Computed values

Q: What does LDA give for Al$_2$S$_2$Se (space group Imm2)?
A: The unit-cell volume is 214.7 Å³, the number of formula units Z is 2 and the volume per atom is 21.47 Å³.

Task: estimate the PET-MAD-S 1.6 (machine-learned potential) result for NaNbO$_3$ (sodium metaniobate) (space group R3m).
Answer: unit-cell volume (hexagonal axes) 186.6 Å³ and number of atoms in the cell 15

Q: What does PBEsol give for CrMoN2 (space group P-3m1)?
A: The cell volume V is 35.38 Å³, the number of formula units Z is 1 and the volume per atom is 8.844 Å³.

Task: estimate the r2SCAN+rVV10 result for AgAlGeSe$_4$ (space group I$\bar{4}$).
Answer: unit cell volume 356.2 Å³ and number of atoms in the cell 14

Q: What does LDA give for Ag$_2$CuPSe$_4$ (space group I$\bar{4}$)?
A: The volume of the unit cell is 355.2 Å³ and the number of atoms in the cell is 16.

Task: estimate the r2SCAN result for TmBi$_2$O$_4$Br (space group P4/mmm).
Answer: unit-cell volume 137.0 Å³ and number of formula units Z 1

Q: What does r2SCAN-L give for W$_2$SiGe (space group Cmmm)?
A: The unit cell volume (8 atoms) is 121.0 Å³.

Task: estimate the r2SCAN result for the niobium aluminum carbide Nb$_5$Al$_2$C$_3$ (space group R$\bar{3}$m).
Answer: conventional cell volume (hexagonal axes) 416.4 Å³ and number of atoms in the cell 30

Q: What does PBE give for the aluminum yttrium nitride Al$_2$YN$_3$ (space group Immm)?
A: The conventional cell volume (Z = 2) is 129.7 Å³.

Q: What does r2SCAN give for the zinc hafnium oxide ZnHfO$_3$ (space group R3c)?
A: The unit cell volume (hexagonal axes, 30 atoms) is 346.2 Å³.

Task: estimate the r2SCAN result for the cesium sodium zinc oxide CsNaZn$_3$O$_4$ (space group Cm).
Answer: conventional cell volume 255.2 Å³, number of atoms in the cell 18 and volume per atom 14.18 Å³

Q: What does SCAN give for WMoSiGe$_3$ (space group Amm2)?
A: The cell volume is 173.6 Å³ and the number of formula units Z is 2.